Computed values

Task: estimate the DFT (r2SCAN) result for NbSiY (space group I4/mmm).
Answer: unit cell volume (Z = 4) 248.4 Å³

Q: What does hybrid DFT (HSE06) give for BNi (space group C2/m)?
A: The unit cell volume (Z = 4) is 69.13 Å³ and the volume per atom is 8.642 Å³.

Task: estimate the hybrid DFT (HSE06) result for Y2NbSiN5 (space group P4/nmm).
Answer: unit cell volume (18 atoms) 236.0 Å³ and volume per atom 13.11 Å³

Task: estimate the DFT-PBEsol result for L10 AuPd.
Answer: unit cell volume 31.41 Å³ and number of atoms in the cell 2

Task: estimate the DFT-PBEsol result for CHfTa2 (space group Cmcm).
Answer: unit cell volume (16 atoms) 250.5 Å³

Task: estimate the DFT-PBEsol result for Co3V (space group I4/mmm).
Answer: unit cell volume 84.57 Å³ and number of formula units Z 2

Task: estimate the MACE-MPA-0 (machine-learned potential) result for TaNbP2 (space group R-3m).
Answer: unit cell volume (hexagonal axes) 180.4 Å³ and number of formula units Z 3

Q: What does PET-OMat-S (machine-learned potential) give for AsCdSbSn (space group Cm)?
A: The unit cell volume (8 atoms) is 263.7 Å³.

Task: estimate the PET-OMat-S (machine-learned potential) result for C2Lu2Mg (space group P-3m1).
Answer: unit cell volume (5 atoms) 76.68 Å³

Task: estimate the DFT (r2SCAN) result for TaW (space group Cmmm).
Answer: unit cell volume 67.12 Å³, number of formula units Z 2 and volume per atom 16.78 Å³

Task: estimate the hybrid DFT (HSE06) result for Cs3K3Sb2 (space group R-3m).
Answer: unit cell volume (hexagonal axes) 1408 Å³, number of formula units Z 3 and volume per atom 58.68 Å³

Task: estimate the DFT (r2SCAN) result for Fe2Na3O6 (space group C2).
Answer: unit cell volume 247.1 Å³ and number of formula units Z 2

Q: What does rMS-RPBEl give for Si4Ti3Zr (space group Pm)?
A: The unit cell volume is 125.3 Å³, the number of formula units Z is 1 and the volume per atom is 15.66 Å³.

Q: What does DFT-PBEsol give for ErNaO2 (space group I4_1/amd)?
A: The unit cell volume (Z = 4) is 210.1 Å³.

Q: What does TPSS give for L12 Ni3Pd?
A: The unit cell volume (4 atoms) is 46.90 Å³.

Task: estimate the r2SCAN+rVV10 result for CCl2NOP (space group P2_1/c).
Answer: unit cell volume 481.2 Å³ and number of formula units Z 4

Task: estimate the PET-MAD-S 1.6 (machine-learned potential) result for Cu8Pt (space group I4/mmm).
Answer: unit cell volume 215.8 Å³, number of atoms in the cell 18 and volume per atom 11.99 Å³

Q: What does DFT (r2SCAN) give for full-Heusler Co2GaV?
A: The unit cell volume is 187.0 Å³ and the number of formula units Z is 4.

Q: What does DFT (r2SCAN) give for AuCsSe (space group Cmcm)?
A: The unit cell volume (12 atoms) is 442.7 Å³.

Task: estimate the PET-OMat-S (machine-learned potential) result for rock-salt BP.
Answer: unit cell volume (Z = 4) 77.62 Å³ and volume per atom 9.702 Å³

Task: estimate the DFT (r2SCAN) result for AlGaNi (space group Pnma).
Answer: unit cell volume (12 atoms) 175.7 Å³ and volume per atom 14.64 Å³

Task: estimate the DFT-PBEsol result for Pb3Zn5S8 (space group P3m1).
Answer: unit cell volume 377.9 Å³ and number of formula units Z 1

Task: estimate the DFT (r2SCAN) result for In2N4ScY (space group C2/m).
Answer: unit cell volume 205.0 Å³ and number of atoms in the cell 16

Q: What does DFT (r2SCAN) give for MoNb2Pt (space group Ama2)?
A: The unit cell volume (16 atoms) is 266.9 Å³.

Q: What does MACE-MPA-0 (machine-learned potential) give for GeMg2O6Si (space group R3)?
A: The unit cell volume (hexagonal axes) is 286.5 Å³ and the number of atoms in the cell is 30.

Q: What does r2SCAN+rVV10 give for Ga4In2Ni6Zr (space group P6/mmm)?
A: The unit cell volume (13 atoms) is 180.6 Å³ and the volume per atom is 13.89 Å³.

Task: estimate the PBE+D3(BJ) result for MoNbS4 (space group R3m).
Answer: unit cell volume (hexagonal axes) 317.8 Å³, number of atoms in the cell 18 and volume per atom 17.65 Å³

Q: What does rev-vdW-DF2 give for AlAsB3N3 (space group P-6m2)?
A: The unit cell volume is 116.4 Å³ and the number of formula units Z is 1.

Q: What does DFT (r2SCAN) give for AlNbTa (space group P6_3/mmc)?
A: The unit cell volume is 102.4 Å³, the number of formula units Z is 2 and the volume per atom is 17.07 Å³.

Q: What does DFT-PBEsol give for MoNiGe (space group Pnma)?
A: The unit cell volume is 158.7 Å³, the number of formula units Z is 4 and the volume per atom is 13.22 Å³.

Task: estimate the r2SCAN+U result for H6LiMn3O24Se8 (space group R-3).
Answer: unit cell volume (hexagonal axes, 126 atoms) 1606 Å³

Q: What does PET-OMat-S (machine-learned potential) give for CuEuGa2Zn (space group I2_12_12_1)?
A: The unit cell volume (40 atoms) is 765.6 Å³.